Computed values

Calculations on fcc Ar (Fm3̄m) with HSE06+BSE yield a binding energy of the lowest direct exciton of 2.502 eV, an energy of the lowest bright exciton of 7.684 eV and a refractive index at 589 nm with excitons of 1.391. Experiment gives it an exciton binding energy of 2.36 eV (fcc, Wannier series Rydberg from n>1 states; n=1 exciton deviates, exciton series spectra) and a refractive index of 1.29 (solid, at 488 nm, 60 K).